DFT results

r²SCAN run on amorphous molybdenum-titanium-silicon alloy (72 at.% Mo, 16 at.% Ti and 12 at.% Si) (remark: a learned potential made the glass) finished: DC electrical resistivity at 300 K in the Kubo–Greenwood formalism = 132 μΩ-cm